DFT results

Formula, Space group, System, Method, Result
B4HfNi2, "Immm, no. 71", -, r2SCAN, μ_0M_s 0.068 T; P(EF) -6 %
Be4CdTe5, "I-4m2, no. 119", 300 K, r2SCAN+rVV10, median speed of heat-carrying phonons along the lowest-κ direction 1.9 km s⁻¹; median phonon scattering time for heat-carrying modes in the direction of poorest heat conduction 150 ps